First-principles data

Within r2SCAN+U, the (001) face of triclinic O8Sc2V3 in P-1 (outermost layer Sc, subsurface 2 O, from the bulk band edges) is found to have a surface ionisation energy of 2.17 eV.

The (001) face of triclinic lithium sodium carbonate (NaLiCO3) in P1 (outermost layer Na, subsurface Na and O, from the bulk band edges) was studied in r²SCAN, where its surface ionisation energy equals 4.81 eV.

Within PBEsol+D3(BJ), the (100) face of tetragonal LiO2RbZn in I-4m2 (t_film = 7.0 Å) is found to have a surface ionisation energy of 4.37 eV.

The (111) face of vacancy-ordered double perovskite cesium hexabromostannate (t_film = 6.2 Å) was studied in r²SCAN, where its surface ionisation energy equals 6.59 eV.

Within HSE06, the (10-10) face of hexagonal potassium nickel trichloride (KNiCl3) in P6_3cm (outermost layer Cl, subsurface KNiCl, from the bulk band edges) is found to have a surface ionisation energy of 7.97 eV.

Within r²SCAN, the (001) face of tetragonal In3Ru in P4_2/mnm (outermost layer half a layer of In, subsurface In, from the bulk band edges) is found to have a surface ionisation energy of 4.06 eV.

Within r²SCAN, the (010) face of orthorhombic copper(III) oxide (Cu2O3) in Fdd2 (t_film = 11.9 Å) is found to have a surface ionisation energy of 6.94 eV.

The (110) face of monoclinic InRbS2 in C2/c (outermost layer 2 S, subsurface In, from the bulk band edges) was studied in r2SCAN+rVV10, where its surface ionisation energy equals 5.69 eV.